BaCaAu2 (Amm2)
functional: r²SCAN
maximum ρλ over the transport axes: 29.5 ×10⁻¹⁶ Ω m²

Zr8Cu3Zn (P4/mmm)
functional: r²SCAN
maximum ρλ over the transport axes: 29.6 ×10⁻¹⁶ Ω m²

TaPd5Cu2 (I4/mmm)
functional: r²SCAN
maximum ρλ over the transport axes: 21.5 ×10⁻¹⁶ Ω m²

Hf4SbAsP2 (P-6m2)
functional: r²SCAN
maximum ρλ over the transport axes: 69.2 ×10⁻¹⁶ Ω m²

Sc3SbPO (P21/m)
functional: r²SCAN
maximum ρλ over the transport axes: 54.5 ×10⁻¹⁶ Ω m²

Y11Ni4In9 (Cmmm)
functional: r²SCAN
maximum ρλ over the transport axes: 64.6 ×10⁻¹⁶ Ω m²

AuTaTe5 (Cmcm)
functional: r2SCAN+rVV10
maximum ρλ over the transport axes: 229 ×10⁻¹⁶ Ω m²

Ag3Zn2Ga2 (C2/m)
functional: r²SCAN
maximum ρλ over the transport axes: 12.5 ×10⁻¹⁶ Ω m²

YScP (I4/mmm)
functional: r²SCAN
maximum ρλ over the transport axes: 22.5 ×10⁻¹⁶ Ω m²
current spin polarization: 31 %

Sr3Pd4As4 (Immm)
functional: r²SCAN
maximum ρλ over the transport axes: 27.1 ×10⁻¹⁶ Ω m²

Ni2RhTe4 (Imma)
functional: r²SCAN
maximum ρλ over the transport axes: 24.4 ×10⁻¹⁶ Ω m²

Ba4Ag3Ga (Pmm2)
functional: r²SCAN
maximum ρλ over the transport axes: 91.5 ×10⁻¹⁶ Ω m²

Cr2GeTe6 (P-31m)
functional: r2SCAN+rVV10
maximum ρλ over the transport axes: 33.6 ×10⁻¹⁶ Ω m²

NiRuRhIr (R3m)
functional: r²SCAN
maximum ρλ over the transport axes: 11.3 ×10⁻¹⁶ Ω m²

CuAl (P4/nmm)
functional: r²SCAN
maximum ρλ over the transport axes: 14.2 ×10⁻¹⁶ Ω m²

Ca2Pd7InP3 (I-4m2)
functional: r²SCAN
maximum ρλ over the transport axes: 55.3 ×10⁻¹⁶ Ω m²

LaY2In (Immm)
functional: r²SCAN
maximum ρλ over the transport axes: 22.9 ×10⁻¹⁶ Ω m²

Hf2CuAl (Amm2)
functional: r²SCAN
maximum ρλ over the transport axes: 19.8 ×10⁻¹⁶ Ω m²

BaAuO2 (P63/mmc)
functional: r²SCAN
maximum ρλ over the transport axes: 63.1 ×10⁻¹⁶ Ω m²
current spin polarization: -100 %

La3PdN (Pnma)
functional: r²SCAN
maximum ρλ over the transport axes: 28.1 ×10⁻¹⁶ Ω m²

Sc3Co5B2 (P4/mbm)
functional: r²SCAN
maximum ρλ over the transport axes: 40.5 ×10⁻¹⁶ Ω m²
current spin polarization: 6 %

Y4CuS3 (Cmmm)
functional: r²SCAN
maximum ρλ over the transport axes: 21.8 ×10⁻¹⁶ Ω m²

Sc2Mg2Cu3 (R-3m)
functional: r²SCAN
maximum ρλ over the transport axes: 19.2 ×10⁻¹⁶ Ω m²

MoPd6Pt2 (C2/m)
functional: r²SCAN
maximum ρλ over the transport axes: 17.8 ×10⁻¹⁶ Ω m²

Ag5PSe6 (C2/m)
functional: r²SCAN
maximum ρλ over the transport axes: 32.7 ×10⁻¹⁶ Ω m²

PdCu2Au2Zn2 (C2/m)
functional: r²SCAN
maximum ρλ over the transport axes: 10.8 ×10⁻¹⁶ Ω m²

Ba2Rh3 (P-3m1)
functional: r2SCAN+rVV10
maximum ρλ over the transport axes: 94.9 ×10⁻¹⁶ Ω m²
current spin polarization: 42 %

Rh10As4P (R-3m)
functional: r²SCAN
maximum ρλ over the transport axes: 13.0 ×10⁻¹⁶ Ω m²

BaMg2IrZn (P4/mmm)
functional: r²SCAN
maximum ρλ over the transport axes: 18.6 ×10⁻¹⁶ Ω m²

Sc3Pd12Al (P4/mmm)
functional: r²SCAN
maximum ρλ over the transport axes: 19.3 ×10⁻¹⁶ Ω m²

MnFe5 (Cmmm)
functional: r²SCAN
maximum ρλ over the transport axes: 11.2 ×10⁻¹⁶ Ω m²
current spin polarization: 43 %

Ac2MgGa7 (P-4m2)
functional: r²SCAN
maximum ρλ over the transport axes: 43.3 ×10⁻¹⁶ Ω m²